Calculated properties

Calculations on MgCdTe2 (magnesium cadmium telluride) (Amm2) with r2SCAN+rVV10 and r2SCAN yield a largest longitudinal e of 0.05 C/m², a largest longitudinal d of 2.2 pC/N, a largest shear d of 4.4 pC/N, a size of hydrostatic d of 0.2 pC/N, a largest longitudinal g of 29.2 mV m/N and a largest thickness coupling k2 of 0.1 %.

With HSE06, we obtain for GaC2H6TeCl (P1) a calculated least direct gap of 3.04 eV.